tetragonal Ir$_8$Co$_3$Ge$_4$ (#123), (103)-oriented surface, slab: large; r²SCAN; adsorption energy of N by r2SCAN -0.12 eV; adsorption energy of O by r2SCAN 0.06 eV; adsorption energy of N less that of O by r2SCAN -0.18 eV